Calculated properties

1. tetragonal RbCrF3 perovskite (space group I4/mcm): r2SCAN+U mean Bader effective charge Q_B of Rb 0.90 e, mean Bader effective charge Q_B of Cr 1.59 e, mean Bader effective charge Q_B of F -0.83 e
2. Sr2Dy2Cu4Mg2S9 (space group C2/m, no. 12), (10-1) surface: DFT-r2SCAN γ_surf 0.66 J m⁻²
3. ZnGa8Al5 (space group I-4): DFT-r2SCAN CIE 1976 lightness 92, colour parameter a* 0.00, color parameter b* -1, C* (CIELAB color) 1
4. amorphous B2O3/TiO2-doped SiO2 (13.6 mol% B2O3 and 6.8 mol% TiO2): r2SCAN+rVV10 (remark: a learned potential made the glass) density 2.178 g/cm^3, Young's modulus 51.7 GPa, average number of nearest neighbors per cation 3.80, average bond distance 1.587 Å, formation energy per atom -2.87 eV per atom
5. Mg5Ni3O8 (space group R-3m): DFT-HSE06 electronic contribution to the dielectric constant 3.57, optical index n 1.89, refractive index anisotropy (Δn) 0.013, optical reflectivity at photon energies below E_g 0.095, electronic contribution to the polarizability 16.3 Å³ per formula unit
6. zinc (0001)/platinum diselenide monolayer contact: r2SCAN+rVV10 unrelaxed separation energy per unit area 0.572 J m⁻², equilibrium interlayer distance d_eq 2.931 Å, work function Φ of the contact 4.283 eV, vacuum level (VL) shift due to the added sheet 0.405 eV
7. Mg4MnPd5 (space group P4/mmm): SevenNet-l3i5 (machine-learned potential) (remark: not the ground state) minimum optical phonon frequency ω_min at the Γ point (imaginary modes negative) 41.77 cm^-1
8. Fe6TlGe (space group P4/mmm): MACE-MPA-0 (machine-learned potential) formation enthalpy 0.19 eV per atom
9. Hf2Ni3Cu4 (space group C2/m): DFT-r2SCAN average volume per atom 13.0 Å3/atom
10. Sn2Ge2O7 (space group P-1, no. 2): DFT-r2SCAN elastic tensor component C44 26.4 GPa, elastic tensor component C55 40.5 GPa, elastic tensor component C66 32.2 GPa, elastic tensor component C14 -1.0 GPa, elastic tensor component C15 1.8 GPa, elastic tensor component C16 -5.6 GPa
11. Sr3Ga2GeSi (space group Imm2): DFT-r2SCAN formation enthalpy -0.64 eV per atom
12. RuMo2Se4 (space group P-1, no. 2): r2SCAN + spin-orbit coupling (remark: The undoped crystal's own electrons and holes change the coefficient by 10 μV/K or more up to 10¹⁸ per cm³ at 600 K and up to 10¹⁹ at 900 K, and the second set's often at heavier doping and lower temperature too. Those values, of which some even have their sign reversed, hang on the gap, and on giving electrons and holes the same relaxation time. r2SCAN usually makes a gap too narrow. HSE06 gives these bands a gap of 0.85 eV) Seebeck coefficient α (undoped, direction of maximum σ, T = 300 K) -204 μV K⁻¹, Seebeck coefficient α (undoped, direction of maximum σ, T = 600 K) -109 μV K⁻¹, Seebeck coefficient α (undoped, direction of maximum σ, T = 900 K) -85 μV K⁻¹, thermopower S at room temperature (undoped, direction of second-highest electrical conductivity) 40 μV K⁻¹, thermopower S at 600 K (undoped, direction of second-highest electrical conductivity) 17 μV K⁻¹, thermopower S at 900 K (undoped, direction of second-highest electrical conductivity) 3 μV K⁻¹
13. YAg5Cl8 (space group I-4): DFT-r2SCAN basal-plane hole effective mass 1.2 m_e, hole eff. mass (c direction) 32 m_e
14. Ti7As4 (space group C2/m): DFT-r2SCAN electronic density of states at the Fermi level N(E_F) 0.64 per eV per atom
15. Zr2Co5B4 (space group Fmmm, no. 69): DFT-r2SCAN bare Drude plasma energy 3.19 eV, lowest of the three principal unscreened plasma energies 2.93 eV, lowest bulk plasmon energy 18.36 eV, plasmonic figure of merit −ε′/ε″ at 633 nm 0.02, percentage of solar radiation absorbed by an opaque slab 44 %, T_vis of a 10 nm film 25 %
16. CrPS4 (chromium thiophosphate) (space group C2/m, no. 12), evaluated at temperature T = 300 K: r2SCAN+rVV10 lattice thermal conductivity 11 W m⁻¹ K⁻¹, κ_L (isotopically pure) 11 W m⁻¹ K⁻¹, lattice thermal conductivity including grain-boundary scattering (100 nm grains) 5.6 W m⁻¹ K⁻¹, thermal diffusivity due to phonons 6.1 mm²/s, isochoric heat capacity Cv 1.72 MJ/(m³ K), C_v-weighted anharmonic phonon linewidth as % of frequency 0.58
17. Rb2TeI6 (rubidium hexaiodotellurate) (space group Fm-3m, no. 225): r2SCAN + spin-orbit coupling (remark: The undoped crystal's own electrons and holes change the coefficient by 10 μV/K or more up to 10¹⁸ per cm³ at 900 K, and the second set's often at heavier doping and lower temperature too. Those values hang on the gap, and on giving electrons and holes the same relaxation time. r2SCAN usually makes a gap too narrow. HSE06 gives these bands a gap of 1.51 eV) intrinsic S at T = 600 K (DOS scattering model) -999 μV K⁻¹, intrinsic S at T = 900 K (DOS scattering model) -675 μV K⁻¹
18. PdAuF6 (space group P-1, no. 2): DFT-r2SCAN average volume per atom 13.7 Å3/atom
19. TaVPd (space group P4/nmm, no. 129): DFT-r2SCAN formation enthalpy -0.25 eV per atom
20. Fe2Co13 (space group I4/mmm, no. 139): DFT-r2SCAN K_0 206 GPa
21. Mg3Mn3(AsO4)4 (space group P21/c, no. 14): r2SCAN+U hull distance 39 meV per atom, density 3.98 g/cm^3
22. SrAuAl3 (space group I4mm, no. 107): DFT-r2SCAN average volume per atom 21.4 Å3/atom
23. a-Zn0.2Sn0.2O0.6, vacancy on the O site, average over sites, Fermi level at the valence band maximum, referenced to the O2 molecule: DFT-HSE06 (remark: this method failed its lab check; a learned potential made the glass; only 3 of 6 sites gave a value; the carrier often lies away from the defect) defect formation energy (q = -2) 9.63 eV
24. Fe3NiP2 (space group Pmc21, no. 26): DFT-r2SCAN average volume per atom 10.9 Å3/atom